First-principles data

[DFT (r2SCAN)] Pt2Rh3Ti4 [C2/m, no. 12]: Ti–Rh nearest-neighbor distance = 2.48 Å, Ti–Pt nearest-neighbor distance = 2.65 Å
[DFT (r2SCAN)] niobium pentoxide (Nb2O5) [C2, no. 5] (remark: has imaginary modes): min. phonon freq. (imag. as negative) = -149 cm^-1, largest phonon frequency in the Brillouin zone = 834 cm^-1, highest zone-centre LO frequency = 833 cm^-1
[DFT (r2SCAN)] Co2Ru2Ir5 [P-1]: C45 = -0.9 GPa, C46 = 42.6 GPa, C56 = 3.1 GPa
[DFT (r2SCAN)] melt-quenched amorphous silicon-oxygen (33.3 at.% Si and 66.7 at.% O), As_Si, site-to-site average (remark: the same calculation in HSE06 failed its lab check; a learned potential made the glass): ε(+/0) − E_v = 2.85 eV, ε(0/-) − E_v = 3.04 eV, ε(+/-) − E_v = 2.95 eV
[DFT (LDA)] Ru4Ca2Sr2SiGe3 [I4mm, no. 107]: DOS within ~0.4 eV of E_F = 0.452 states/eV per atom
[hybrid DFT (HSE06)] calcium nickel nitride (CaNiN) [P4_2/mmc, no. 131]: C33 = 154.1 GPa, C44 = 44.76 GPa, Poisson's ratio (Voigt–Reuss–Hill average) = 0.283, polycrystalline longitudinal elastic wave velocity v_l = 6.741 km/s, transverse elastic wave velocity in the polycrystal = 3.710 km/s, elastic Debye temperature θ_D = 503.6 K
[r²SCAN+rVV10 with HSE06 band edges] tetragonal Y2Ge2O7(100)/orthorhombic Ca2GeO4(101): valence band lineup (film measured from the substrate) = -0.95 eV, conduction band lineup (film measured from the substrate) = -0.57 eV
[HSE06 + spin-orbit coupling] Al0.0625Ga0.9375N–In0.25Ga0.75N heterointerface (substrate: GaN(10−10)): conduction band lineup (second layer measured from the first layer) = -0.662 eV, calculated band gap E_g of the first layer = 3.32 eV, calculated band gap E_g of the second layer = 2.43 eV